Computed values

- MnVBi2 (P-3m1, No. 164): DFT (PBE) cell volume V (Z = 1) 91.98 Å³
- Ti3Cu2NiGaAl2 (Amm2, No. 38): HSE12s cell volume (Z = 2) 255.2 Å³
- Na2Fe(SO4)2 (P-1): r2SCAN meta-GGA volume of the unit cell 345.8 Å³, number of atoms in the cell 26
- TiV (P4/nmm): TM unit cell volume (Z = 2) 60.82 Å³
- Fe2MnGeN (I4/mcm): MACE-MPA-0 (machine-learned potential) (remark: not the ground state) volume of the conventional unit cell (20 atoms) 214.3 Å³
- K2CaTiSe4 (P2/m, No. 10): HSE06 hybrid DFT conventional cell volume 215.0 Å³, number of atoms in the cell 8
- Ca2Zn4AlGa3 (C222, No. 21): DFT (PBEsol) cell volume 368.6 Å³, number of atoms in the cell 20, volume per atom 18.43 Å³
- Cs2CrClBr5 (I4mm, No. 107): DFT (PBEsol) unit cell volume 566.8 Å³, number of atoms in the cell 18
- Cr2SnO8 (C2/m, No. 12): r2SCAN+U unit cell volume (22 atoms) 314.2 Å³
- Lu2O2Te (P-3m1, No. 164): r2SCAN meta-GGA unit cell volume (5 atoms) 89.15 Å³, volume per atom 17.83 Å³
- BaBiS3 (Pm-3m, No. 221): HSE06 hybrid DFT volume of the unit cell 140.1 Å³, number of atoms in the cell 5
- PbCd3Se3S (Cm, No. 8): DFT (PBEsol) cell volume (Z = 2) 471.4 Å³